Computed values

When Rh6MnV3 (P2_1/m, No. 11) is calculated with DFT (r2SCAN), the mean atomic volume is 13.6 Å3/atom.